DFT results

* Cs₂Mg₃SnAs₄ [Cm]: DFT-HSE06 calculated direct gap E_g^dir 0.35 eV, calculated E_g^SOC 0.28 eV, calculated minimum direct band gap with spin-orbit coupling 0.28 eV